PBE predicts that NbMoCo4 (space group F-43m) has a cell volume (24 atoms) of 298.4 Å³ and a volume per atom of 12.43 Å³. PBEsol predicts that HfTi3B8 (space group P6/mmm) has a cell volume of 105.1 Å³, a number of formula units Z of 1 and a volume per atom of 8.760 Å³.